InP–In0.8125Ga0.1875P0.8125Sb0.1875 heterointerface on a (110) In0.8125Ga0.1875P0.8125Sb0.1875 substrate | HSE06 + SOC | band offset CBM(In0.8125Ga0.1875P0.8125Sb0.1875) − CBM(InP) 0.0114 eV | band offset VBM(InP) − VBM(In0.8125Ga0.1875P0.8125Sb0.1875) -0.352 eV | calculated energy gap of InP 1.30 eV | calculated energy gap of In0.8125Ga0.1875P0.8125Sb0.1875 0.960 eV
Ti6Si2P (P-62m) | r2SCAN | ρ(300 K) for 8 nm × 8 nm wire from r2SCAN 22.7 μΩ cm
Ga2SbP (I-42d), O_P center | r2SCAN with HSE06 band edges | PL FWHM (300 K, hole capture, initial charge 0) 0.30 eV
Ca2Pd4Ge3Si (P-4m2) | r2SCAN | energy width ΔE of the hyperbolic window 0.00 eV | absorptive part ε_2 of the interband dielectric function averaged from 800 to 2500 nm 39
Zn9Mn3(PO4)8 (P-1) | r2SCAN+U | effective mass of conduction electrons along a direction inclined 8° to the reciprocal lattice vector a* 0.45 m₀ | effective mass of electrons at an angle of 5° to [01−1] 0.47 m₀ | effective mass of electrons at an angle of 6° to [011] 0.50 m₀
HfGeSe4 (Cmc21) | r2SCAN+rVV10 | formation energy per atom -0.88 eV/atom
LaTaSn (P4/nmm) | r2SCAN | formation energy per atom -0.39 eV/atom
crystalline MoC–a-ZrO2 interface, interfacial oxygen 2 nm⁻² | r2SCAN with HSE06 band edges (remark: a learned potential made the glass; doubtful) | barrier height Φ_Bp 3.886 eV